Rh$_2$Pd$_3$Bi$_4$ (space group P2$_1$/m)
functional: r²SCAN+rVV10
magnetic moment: 0.00 μB per formula unit

W$_2$Re$_5$Fe$_6$ (space group R$\bar{3}$m)
functional: r2SCAN
magnetic moment: 0.00 μB per formula unit

NiRuAs (space group P4/nmm)
functional: r2SCAN
magnetic moment: 0.9 μB per formula unit

Cd$_2$Sc$_2$O$_5$ (space group Imma)
functional: r2SCAN
magnetic moment: 0.00 μB per formula unit

filled β-Mn-type Mo$_3$Re$_2$C
functional: r2SCAN
magnetic moment: 0.00 μB per formula unit

SrIrFeGe$_2$ (space group F222)
functional: r2SCAN
remark: another spin order may be lower
magnetic moment: 2.62 μB per formula unit

NiCu6Au12 (space group R-3)
functional: r2SCAN
magnetic moment: 0.00 μB per formula unit

LiSb$_3$O$_4$Br$_2$ (space group Amm2)
functional: r2SCAN
magnetic moment: 0.00 μB per formula unit

Fr$_3$KPt$_2$BiSb$_3$ (space group Pm)
functional: r²SCAN+rVV10
magnetic moment: 0.00 μB per formula unit

Na$_3$VO$_3$Se (space group R3c)
functional: r²SCAN+rVV10
magnetic moment: 0.00 μB per formula unit

PuGe$_3$ (space group P4/mmm)
functional: r²SCAN-L
magnetic moment: 0.00 μB per formula unit

Cs$_2$GeS$_3$ (space group C2/m)
functional: r²SCAN+rVV10
magnetic moment: 0.00 μB per formula unit